First-principles data

With PBE0, we obtain for a complex of the silicon vacancy and a phosphorus substitutional on silicon (V_Si–P_Si) in zircon-type HfSiO4 (remark: P_Si–v_Si(+1) can rearrange into a lower defect; P_Si–v_Si can rearrange into a lower defect) a donor level (+1/0) above Ev of 2.43 eV.

Calculations on the (100) face of ordered Mg0.5Cd0.375Zn0.125Te [P-4, No. 81] with r2SCAN+rVV10 yield a specific surface energy of 0.53 J/m^2.

With HSE06+D3(BJ), we obtain for a two-dimensional crystal of Pt3TeSe5 [R3, No. 146] (1-layer slab) (remark: doubtful) a surface electron affinity (EA) of 4.31 eV.

Calculations on Y2Co3Si [P63/mmc, No. 194] with r2SCAN yield a reflectance at 450 nm of 54 %, a reflectance at 550 nm of 57 %, a reflectance at 633 nm of 59 % and a reflectance at 650 nm of 59 %.

Calculations on A15 V3Co (calculated at 600 K) with r2SCAN yield a third-order anharmonic force in classically sampled thermal configurations as a percent of the harmonic force of 13, a Γ_4ph as a percentage of Γ_total for heat-carrying phonons of 19 and a Wigner coherence term as a percentage of total κL of 2.

Calculations on Fe5CoSi2 [P-4m2, No. 115] with SOGGA11 yield a heat of formation of -0.25 eV/atom.

Calculations on La2Ir3Ga5 [Ibam, No. 72] with r2SCAN yield an electron occupation of the 5d subshell per lanthanum atom of 2.1, an occupied La 5d band centre relative to EF of -2.64 eV, an electron occupation of the 4f subshell per lanthanum atom of 0.2, an occupied La 4f band centre relative to EF of -1.78 eV, an electron occupation of the 5d subshell per iridium atom of 8.0 and an occupied Ir 5d band centre relative to EF of -2.54 eV.

Calculations on CaSnO3 [R-3] (+1.5% shear strain between [1-100] and [11-20]) with rigid-ion Morse (force field) yield an E_strain of 0.642 meV atom⁻¹ and a tangential stress of 1.028 GPa.

With PET-OMAD-S (machine-learned potential), we obtain for L12 Ni3Sn [Pm-3m, No. 221] (uniaxially strained by +1.6% along [001]) a lowest optical phonon frequency at Γ (imaginary shown as negative) of 141.7 cm⁻¹.

Calculations on Sr3Ni7N4 [Immm, No. 71] with r2SCAN yield a rigidity modulus of 43 GPa and a modulus of elasticity in tension of 113 GPa.

Calculations on interstitial copper (Cu_i) in zinc blende GaSb [F-43m, No. 216] (in the growth environment that most promotes this defect) with r2SCAN+rVV10 with HSE06 band edges yield a defect formation enthalpy with the Fermi energy at midgap of 1.54 eV.

With HSE06 + spin-orbit coupling, we obtain for electrons in Sn3S4 [C2/m] a S (600 K, doping 1e+18 cm⁻³) of -435 μV K⁻¹, a S (600 K, doping 1e+19 cm⁻³) of -243 μV K⁻¹, a S (600 K, doping 1e+20 cm⁻³) of -112 μV K⁻¹ and a S (600 K, doping 1e+21 cm⁻³) of -90 μV K⁻¹.